Computed values

formula	space group	case	functional	remark	result
tetragonal ScFePd<sub>6</sub>	P4/mmm	-	r2SCAN	-	volume 15.0 Å³ per atom
A15 V3Ga	Pm-3n	+5.4% shear strain between [110] and [001]	r2SCAN	-	softest optical mode frequency at q = 0 (negative if unstable) 92.02 cm^-1
monoclinic Sr<sub>2</sub>NpHfS<sub>6</sub>	P2<sub>1</sub>/c	-	r2SCAN	-	Bader volume averaged over Sr sites 19.1 Å3; Bader volume averaged over Np sites 18.9 Å3; Bader volume averaged over Hf sites 12.3 Å3; Bader volume averaged over S sites 29.9 Å3
Sn3WO6	C2/c	-	r2SCAN+rVV10	-	bulk modulus B<sub>0</sub> 34 GPa
Ti2CoSi2	C2/m	-	r2SCAN	-	logarithmic derivative of the magnetic moment with respect to volume 4.33; inverse volume compressibility 166 GPa
NZP-type CsHf<sub>2</sub>(PO<sub>4</sub>)<sub>3</sub>	-	at 600 K	r2SCAN	-	50% thermal conductivity accumulation frequency 59 cm^-1; 90% thermal conductivity accumulation frequency 186 cm^-1
Sr2SnO2Se2	C2/m	holes	r2SCAN+SOC	-	Seebeck coefficient at 900 K and a carrier concentration of 1e+18 cm⁻³ 754 uV/K; Seebeck coefficient at 900 K and a carrier concentration of 1e+19 cm⁻³ 556 uV/K; Seebeck coefficient at 900 K and a carrier concentration of 1e+20 cm⁻³ 359 uV/K; Seebeck coefficient at 900 K and a carrier concentration of 1e+21 cm⁻³ 170 uV/K
sapphire (aluminum(III) oxide)	-	vacancy–Cl complex (Va<sub>O</sub>–Cl<sub>O</sub>)	HSE06	the host may rearrange around Cl_O–v_O(-1); the host may rearrange around Cl_O(-1)	binding energy of the complex for Cl<sub>O</sub><sup>1-</sup> + Va<sub>O</sub><sup>0</sup> -> (Cl<sub>O</sub>-Va<sub>O</sub>)<sup>1-</sup> (positive if bound) 2.16 eV
hexagonal LaPdP	P6<sub>3</sub>/mmc	(11-20) surface, 4.2 Å film	r2SCAN+SOC	-	conduction band minimum below the vacuum level 3.01 eV
triclinic WTe<sub>3</sub>O<sub>12</sub>	P-1	-	r2SCAN+rVV10	-	formation energy per atom -1.35 eV per atom
monoclinic Ba<sub>2</sub>Sr<sub>2</sub>Ca<sub>5</sub>	C2/m	-	r2SCAN	-	volume 51.1 Å³ per atom
tetragonal La<sub>2</sub>Ir<sub>4</sub>ZnSb<sub>3</sub>	P-4m2	-	r2SCAN	-	5d-projected local density of states at the Fermi level per eV per lanthanum atom 0.58; 4f-projected local density of states at the Fermi level per eV per lanthanum atom 0.083; 5d-projected local density of states at the Fermi level per eV per iridium atom 0.37; 3d-projected local density of states at the Fermi level per eV per zinc atom 0.012; 5s-projected local density of states at the Fermi level per eV per antimony atom 0.019; 5p-projected local density of states at the Fermi level per eV per antimony atom 0.21